Simulation summary

amorphous In58Sn42 oxide was studied in r2SCAN+rVV10 (remark: a learned potential made the glass), where its k_min(300 K) in the Cahill-Pohl model equals 0.91 W/(m·K), its Cahill–Pohl κ_min(T → ∞) equals 1.0 W/(m·K), its longitudinal sound velocity equals 5.07 km s⁻¹ and its transverse sound velocity equals 2.54 km s⁻¹.
amorphous Zn51Ge30W19 oxide was studied in r2SCAN+rVV10 (remark: a learned potential made the glass), where its k_min(300 K) in the Cahill-Pohl model equals 0.79 W/(m·K), its Cahill–Pohl κ_min(T → ∞) equals 0.86 W/(m·K), its longitudinal sound velocity equals 4.13 km s⁻¹ and its transverse sound velocity equals 2.18 km s⁻¹.
amorphous HfO2-doped ZrO2 (17 mol% HfO2) was studied in r2SCAN+rVV10 (remark: a learned potential made the glass), where its k_min(300 K) in the Cahill-Pohl model equals 1.0 W/(m·K), its Cahill–Pohl κ_min(T → ∞) equals 1.2 W/(m·K), its longitudinal sound velocity equals 5.69 km s⁻¹ and its transverse sound velocity equals 3.00 km s⁻¹.
Within r2SCAN+rVV10, amorphous Y2O3–SiO2–TiO2–HfO2 (37 mol% Y2O3, 37 mol% SiO2, 16.4 mol% TiO2, 9.6 mol% HfO2) (remark: a learned potential made the glass) is found to have a k_min(300 K) in the Cahill-Pohl model of 1.0 W/(m·K), a Cahill–Pohl κ_min(T → ∞) of 1.2 W/(m·K), a longitudinal sound velocity of 5.70 km s⁻¹ and a transverse sound velocity of 3.01 km s⁻¹.
Within r2SCAN+rVV10, amorphous HfO2–Ta2O5 (74.2 mol% HfO2, 25.8 mol% Ta2O5) (remark: a learned potential made the glass) is found to have a k_min(300 K) in the Cahill-Pohl model of 0.85 W/(m·K), a Cahill–Pohl κ_min(T → ∞) of 0.93 W/(m·K), a longitudinal sound velocity of 4.44 km s⁻¹ and a transverse sound velocity of 2.38 km s⁻¹.
amorphous Al0.55La0.23Mg0.22O1.25N0.09 was studied in r2SCAN+rVV10 (remark: a learned potential made the glass), where its k_min(300 K) in the Cahill-Pohl model equals 1.1 W/(m·K), its Cahill–Pohl κ_min(T → ∞) equals 1.3 W/(m·K), its longitudinal sound velocity equals 6.25 km s⁻¹ and its transverse sound velocity equals 3.35 km s⁻¹.
amorphous C51H31Si18 (mass density 1.798 g cm⁻³) was studied in r2SCAN+rVV10 (remark: a learned potential made the glass), where its k_min(300 K) in the Cahill-Pohl model equals 1.5 W/(m·K), its Cahill–Pohl κ_min(T → ∞) equals 1.9 W/(m·K), its longitudinal sound velocity equals 7.69 km s⁻¹ and its transverse sound velocity equals 4.50 km s⁻¹.
Within r2SCAN+rVV10, amorphous SnO2-In2O3 (molar ratio 68.4:31.6) (remark: a learned potential made the glass) is found to have a k_min(300 K) in the Cahill-Pohl model of 0.93 W/(m·K), a Cahill–Pohl κ_min(T → ∞) of 1.0 W/(m·K), a longitudinal sound velocity of 5.14 km s⁻¹ and a transverse sound velocity of 2.64 km s⁻¹.
Within r2SCAN+rVV10, amorphous Si0.7Mg0.3O0.52N0.78 (remark: a learned potential made the glass) is found to have a k_min(300 K) in the Cahill-Pohl model of 1.4 W/(m·K), a Cahill–Pohl κ_min(T → ∞) of 2.0 W/(m·K), a longitudinal sound velocity of 8.44 km s⁻¹ and a transverse sound velocity of 4.81 km s⁻¹.
Within r2SCAN+rVV10, amorphous Al2O3–Ta2O5–HfO2–SiO2 (20.1 mol% Al2O3, 18.8 mol% Ta2O5, 34.7 mol% HfO2, 26.4 mol% SiO2) (remark: a learned potential made the glass) is found to have a k_min(300 K) in the Cahill-Pohl model of 0.92 W/(m·K), a Cahill–Pohl κ_min(T → ∞) of 1.0 W/(m·K), a longitudinal sound velocity of 4.81 km s⁻¹ and a transverse sound velocity of 2.58 km s⁻¹.